Ag1 Ga1 Hf1 Pd1 (F-43m) / PET-OMat-S (machine-learned potential) / cell volume: 275.0 Å³ / number of atoms in the cell: 16 / volume per atom: 17.18 Å³
Hf3 N6 W1 (Cmc21) / DFT-PBEsol / volume of the unit cell (40 atoms): 477.6 Å³
Hf3 Mo1 N6 W2 (P3) / DFT-PBE / unit-cell volume: 140.0 Å³ / number of formula units Z: 1
Ga2Sc3N5 (I4/mmm) / DFT-PBEsol / cell volume V: 212.3 Å³ / number of atoms in the cell: 20
delta′-dititanium nitride / DFT (LDA) / cell volume V (Z = 4): 145.2 Å³
Br2 Nb1 Se2 (P-1) / r2SCAN+rVV10 / conventional cell volume (Z = 2): 260.9 Å³ / volume per atom: 26.09 Å³
Rb1 Se1 (Immm) / DFT-PBEsol / unit cell volume: 327.3 Å³ / number of atoms in the cell: 8
MnFeRh4Al2 (P4/mmm) / DFT (r2SCAN) / cell volume: 107.4 Å³ / number of formula units Z: 1